Simulation summary

According to DFT (r2SCAN), hexagonal FeHfP (P-62m) has a log moment slope with log volume of 1.53 and a hydrostatic bulk modulus of 184 GPa.
At the DFT (r2SCAN) level, Ca3Co3N5 (P-1) shows a log moment slope with log volume of 1.23 and a hydrostatic bulk modulus of 115 GPa.
At the r2SCAN+rVV10 level, monoclinic CrMnS4 (C2/m) shows a log moment slope with log volume of 0.53 and a hydrostatic bulk modulus of 43.2 GPa.
At the r2SCAN+rVV10 level, monoclinic VSnTe4 (C2/m) shows a log moment slope with log volume of 0.39 and a hydrostatic bulk modulus of 31.8 GPa.
At the DFT (r2SCAN) level, half-Heusler SnPtMn (F-43m) shows a log moment slope with log volume of 0.35 and a hydrostatic bulk modulus of 114 GPa.
At the r2SCAN+U level, NiSn3F9 (Cc) shows a log moment slope with log volume of 0.65 and a hydrostatic bulk modulus of 14.3 GPa.
At the DFT (r2SCAN) level, orthorhombic FeW2B2 (Immm) shows a log moment slope with log volume of 3.73 and a hydrostatic bulk modulus of 315 GPa.
According to DFT (r2SCAN), orthorhombic PtY3N (Cmcm) has a log moment slope with log volume of 0.66 and a hydrostatic bulk modulus of 104 GPa.
According to DFT (r2SCAN), hexagonal Ni5Co (P-6m2) has a log moment slope with log volume of 0.58 and a hydrostatic bulk modulus of 218 GPa.
At the DFT (r2SCAN) level, Ti3Co5B2 (P4/mbm) shows a log moment slope with log volume of 2.05 and a hydrostatic bulk modulus of 216 GPa.
According to DFT (r2SCAN), La6Zn2N (P21/c) has a log moment slope with log volume of 7.60 and a hydrostatic bulk modulus of 32.4 GPa.
At the DFT (r2SCAN) level, rhombohedral FeV3Hf2 (R-3m) shows a log moment slope with log volume of 9.21 and a hydrostatic bulk modulus of 115 GPa.
According to DFT (r2SCAN), Mn3Ga2Al2 (C2/m) has a log moment slope with log volume of 0.92 and a hydrostatic bulk modulus of 98.5 GPa.
At the DFT (r2SCAN) level, Ca2YMg2 (Cmmm) shows a log moment slope with log volume of -0.89 and a hydrostatic bulk modulus of 24.8 GPa.
At the DFT (r2SCAN) level, MgTi5Ga3 (P63/mcm) shows a log moment slope with log volume of 7.04 and a hydrostatic bulk modulus of 115 GPa.